Within AM05, α-Ge is found to have a cell volume V of 183.0 Å³ and a number of atoms in the cell of 8.